Calculated properties

## zinc-blende CdS (F-43m)
strained cells' levels (r2SCAN, without spin-orbit coupling) results
deformation potential constant E1 for electrons: 3.9 eV